Simulation summary

[PET-OMAD-S (machine-learned potential)] ScAgTiS4 (space group Imma): unit cell volume = 556.4 Å³, number of atoms in the cell = 28
[DFT (r2SCAN)] Sr21B6N20 (space group Pm): unit cell volume (47 atoms) = 843.6 Å³
[DFT (r2SCAN)] LaIrSi3 (space group I4mm): unit cell volume = 181.4 Å³, number of atoms in the cell = 10
[hybrid DFT (HSE06)] Pt3PdCoNiGe6 (space group Pm): unit cell volume (12 atoms) = 176.4 Å³
[SevenNet-0 (machine-learned potential)] CuAuO2 (space group R-3m): unit cell volume (hexagonal axes) = 168.3 Å³, number of formula units Z = 3
[DFT (r2SCAN)] MoZn7 (space group Fm-3m): unit cell volume = 457.0 Å³, number of atoms in the cell = 32
[DFT (PBEsol)] SrPbSn2Se6 (space group P4/mmm): unit cell volume (10 atoms) = 285.8 Å³, volume per atom = 28.58 Å³
[DFT (r2SCAN)] MgO (space group Fm-3m): unit cell volume = 74.32 Å³, number of atoms in the cell = 8
[hybrid DFT (HSE06)] KYbZnTa2N5 (space group Cc): unit cell volume (40 atoms) = 629.6 Å³, volume per atom = 15.74 Å³
[DFT (r2SCAN)] NdZnAl3 (space group I4mm): unit cell volume = 195.5 Å³, number of atoms in the cell = 10, volume per atom = 19.55 Å³
[r²SCAN+U] Gd4U2O11 (space group C2): unit cell volume (Z = 2) = 479.1 Å³
[DFT (r2SCAN)] BaMgMoO5 (space group P-1): unit cell volume (64 atoms) = 992.0 Å³
[DFT (PBEsol)] Al3GaAs4 (space group P-43m): unit cell volume = 182.4 Å³, number of formula units Z = 1
[hybrid DFT (HSE06)] W (space group Cccm): unit cell volume (12 atoms) = 195.5 Å³
[PET-OMat-S+D3(BJ) (machine-learned potential)] alpha-cristobalite-like CO2 (space group P41212): unit cell volume (Z = 4) = 92.07 Å³
[GFN1-xTB (tight binding)] hexagonal close-packed Pd: unit cell volume = 31.80 Å³, number of atoms in the cell = 2